First-principles data

Q: What does PET-OMat-S+D3(BJ) (machine-learned potential) give for Mg2ZnTe3 (space group Cmc2_1, no. 36)?
A: The ΔH_mix relative to ZnTe (P63mc) and MgTe (P63mc) is 10.54 meV/atom.